Formula, Space group, Functional, Result
HgCd4S2TeSe2, Cm, r²SCAN, volume of the unit cell 574.8 Å³; number of formula units Z 2; volume per atom 28.74 Å³
CuGa2Te4, I-4, r2SCAN+rVV10, unit cell volume 400.8 Å³; number of atoms in the cell 14